Simulation summary

compound; space group; theory; remark; result
cobalt ruthenium selenide CoRuSe2; P-4m2, no. 115; r²SCAN+rVV10; -; "number of electrons in occupied 3d states per Co atom 7.9; DOS-weighted average of E − E_F over occupied Co 3d states -1.97 eV; number of electrons in occupied 4d states per Ru atom 7.2; DOS-weighted average of E − E_F over occupied Ru 4d states -3.34 eV; number of electrons in occupied 4p states per Se atom 4.2; DOS-weighted average of E − E_F over occupied Se 4p states -5.12 eV"
Cd4AtI7; Cm, no. 8; rVV10; doubtful; harmonic mean of the directional hole effective masses 0.769 mₑ
SrCuSCl; P4/nmm; PBEsol; doubtful; "⟨ε_∞⟩ 6.471; mean long-wavelength refractive index 2.544"
cesium rubidium lithium arsenide CsRbLi4As2; Pmm2, no. 25; r²SCAN+rVV10; -; "E_above_hull 4 meV/atom; E_coh 2.49 eV atom⁻¹; crystallographic density D_x 3.21 g cm⁻³"